First-principles data

[BLYP] Fe2CoPdNi2, (100) film, about 11 Å thick (on the ordered crystal's own axes), with Au for the outermost Ni: workfunction = 4.06 eV
[r²SCAN] Hf5Se4 in I4/m, lattice fixed to that of Ti5Se4: near-Fermi-level density of states (DOS, window half-width ≈ 0.2 eV) = 0.445 states/eV per atom
[r²SCAN with HSE06 band edges] Mg2SnS4 in Pnma, interstitial tin (Sn_i) (remark: further charges may be stable): zero-phonon line for hole capture in charge state 0 = 1.92 eV, lattice relaxation energy for hole capture by the 0 charge state = 0.47 eV, average phonon energy ⟨ħω⟩ for hole trapping at a defect of charge 0 = 25 meV, lower limit of the Huang-Rhys parameter for hole capture at q = 0 = 19.1, classical barrier for nonradiative hole capture in charge state 0 = 1.11 eV, Eem (radiative h⁺ capture, initial charge 0) = 1.45 eV
[r²SCAN] RhSn2 in I4/mcm: rms displacement of Rh along c at 298 K = 0.071 Å, rms displacement of Rh perpendicular to c at 298 K = 0.096 Å, rms displacement of Sn along c at 298 K = 0.088 Å, rms displacement of Sn perpendicular to c at 298 K = 0.078 Å
[r²SCAN] BaCu2S2 in Pnma, Ba 3d level, reference: barium, in space group 229: electron binding energy with the valence band edge Ev taken as zero = 779.90 eV, BE shift = -0.60 eV, initial-state contribution to the binding energy shift = -1.67 eV, final-state contribution to the CLS = 1.07 eV
[r²SCAN] Sr2AlO4 in I4/mmm: shear modulus = 64.0 GPa, Young's modulus (Y) = 164 GPa, Poisson's ratio σ = 0.28, mass per unit volume = 4.91 g/cm3, K = 125 GPa, universal elastic anisotropy index = 0.26
[r²SCAN] TaPdPt4 in C2/m: unscreened Drude ħω_p = 4.27 eV, smallest eigenvalue of the unscreened plasma frequency tensor = 3.71 eV, solar absorptance αs (opaque) = 39 %, luminous transmittance of a 10 nm thick film = 14 %, spectral width of the hyperbolic regime = 0.00 eV, average interband ε₂ between 800 and 2500 nm = 42
[r²SCAN] Mn4AuSiC2 in P-6m2: number of electrons in occupied 2p states per C atom = 3.4, barycentre of the filled part of the C 2p band referenced to the Fermi energy = -5.31 eV